Calculated properties

| formula | symmetry | method | remark | result |
|---|---|---|---|---|
| Nb2O5 | P-1 | HSE06+D3 | doubtful: a label or description may not fit the structure that was computed | unit-cell volume 92.63 Å³; number of formula units Z 1 |
| rocksalt MgS | - | r2SCAN | - | volume of the conventional unit cell (8 atoms) 139.9 Å³ |
| NbZnCd₂In₃ | No. 12 | r2SCAN+rVV10 | - | unit cell volume 301.3 Å³; number of atoms in the cell 14 |
| RuAg | No. 166 | MACE-MPA-0 (machine-learned potential) | - | unit-cell volume (hexagonal axes, 6 atoms) 93.66 Å³ |
| HfZn₃AlGa₂ | No. 15 | r2SCAN | - | conventional cell volume 496.2 Å³; number of formula units Z 4 |
| Ca2Cu3Mn3Ti2Tc6O24 | P2 | r2SCAN+U | - | unit cell volume 427.2 Å³; number of formula units Z 1 |
| Rb₃KBr₄ | No. 221 | PBE | - | unit cell volume 335.6 Å³; number of formula units Z 1; volume per atom 41.95 Å³ |
| telluronevskite (Bi3TeSe2) | P-3m1 | r2SCAN+rVV10 | - | unit cell volume (12 atoms) 379.7 Å³; volume per atom 31.64 Å³ |
| TmAgSe2 | P-421m | PBEsol | - | unit cell volume (Z = 2) 186.3 Å³; volume per atom 23.29 Å³ |
| dehydroxylated pyrophyllite (Al₂Si₄O₁₁) | No. 2 | rVV10 | - | unit cell volume 224.0 Å³; number of formula units Z 1 |
| Li₂MnCl₄ | No. 69 | PBE | - | volume of the unit cell 553.1 Å³; number of atoms in the cell 28; volume per atom 19.76 Å³ |
| HfZrSi₄ | No. 13 | MACE-MPA-0 (machine-learned potential) | - | unit cell volume 194.6 Å³; number of formula units Z 2 |
| Ti₃B₄O₆N₄ | No. 149 | r2SCAN | - | conventional cell volume 187.3 Å³; number of formula units Z 1; volume per atom 11.02 Å³ |
| MgTe | No. 166 | r2SCAN+rVV10 | - | unit cell volume (hexagonal axes, 12 atoms) 397.0 Å³ |
| SiPCl | No. 164 | r2SCAN+rVV10 | - | unit-cell volume (6 atoms) 133.4 Å³ |
| Mg₂RhH₅ | No. 129 | r2SCAN | - | cell volume V 142.6 Å³; number of atoms in the cell 16 |
| OsBi₆O₁₂ | No. 148 | MACE-MPA-0 (machine-learned potential) | - | volume of the unit cell (hexagonal axes, 57 atoms) 878.7 Å³ |
| Zn2HfSiO6 | R3 | SevenNet-l3i5+D3(BJ) (machine-learned potential) | - | volume of the conventional unit cell (hexagonal axes, Z = 3) 302.4 Å³ |
| SrCaZn₂Pb₂ | No. 156 | r2SCAN | - | volume of the conventional unit cell 158.6 Å³; number of formula units Z 1 |
| SrGa₂Te₄ | No. 70 | r2SCANh | - | unit-cell volume 7569 Å³; number of atoms in the cell 224; volume per atom 33.79 Å³ |
| Ag₂PdH₄ | No. 139 | LDA | - | unit-cell volume 137.2 Å³; number of formula units Z 2 |
| ordered Cd₀.₇₅Hg₀.₂₅Pt | No. 139 | PET-OMAD-S (machine-learned potential) | - | volume of the conventional unit cell (16 atoms) 268.2 Å³ |
| Sr₂MnHfO₆ | No. 87 | r2SCAN+U | - | cell volume V 245.4 Å³; number of atoms in the cell 20 |
| BaSrCa₄P₂Sb₂ | No. 107 | PET-OMAD-S+D3(BJ) (machine-learned potential) | - | volume of the unit cell 667.6 Å³; number of atoms in the cell 20 |
| W₃Ta | No. 131 | r2SCAN | - | unit-cell volume 132.7 Å³; number of atoms in the cell 8 |
| LiCrB₂O₄(OH)₂ | No. 15 | r2SCAN+U | - | unit cell volume 342.7 Å³; number of formula units Z 4 |
| ordered Sr₀.₅Ca₁.₅P | No. 166 | rev-vdW-DF2 | - | conventional cell volume (hexagonal axes) 1291 Å³; number of atoms in the cell 36; volume per atom 35.87 Å³ |
| Mo2SiGe3 | C2 | r2SCAN | - | volume of the unit cell (12 atoms) 177.0 Å³; volume per atom 14.75 Å³ |
| SnSiO₄ | No. 216 | PBE | - | unit cell volume 544.8 Å³; number of formula units Z 4 |
| KCu₂PaSe₄ | No. 8 | r2SCAN | - | volume of the conventional unit cell 442.9 Å³; number of atoms in the cell 16 |
| Cd₂Sn₂As₃P | No. 5 | HSEsol | - | conventional cell volume 428.0 Å³; number of atoms in the cell 16; volume per atom 26.75 Å³ |
| GaAl₂Bi₃ | No. 156 | LDA | - | unit-cell volume 371.1 Å³; number of formula units Z 2 |